DFT results

r2SCAN + spin-orbit coupling gives Cr1 Ga5 Hf1 in No. 123 a magnetic anisotropy constant of -0.32 MJ/m³ and a magnetic anisotropy energy of -0.23 meV per magnetic atom. r2SCAN + spin-orbit coupling predicts that F6 Na1 Ru1 in No. 148 has a magnetic anisotropy constant of -0.28 MJ/m³ and a magnetic anisotropy energy of -0.20 meV per magnetic atom. r2SCAN + spin-orbit coupling gives Mg2 Pd9 Rh1 in No. 123 a magnetic anisotropy constant of 0.13 MJ/m³ and a magnetic anisotropy energy of 0.14 meV per magnetic atom. r2SCAN + spin-orbit coupling gives Ti10CoSnSb4 in I422 a magnetic anisotropy constant of -0.13 MJ/m³, a magnetic anisotropy energy of -0.23 meV per magnetic atom and a spin magnetisation of 0.07 T. r2SCAN + spin-orbit coupling predicts that B4 Fe1 Lu1 in No. 55 has a magnetic anisotropy constant of 0.88 MJ/m³ and a magnetic anisotropy energy of 0.30 meV per magnetic atom.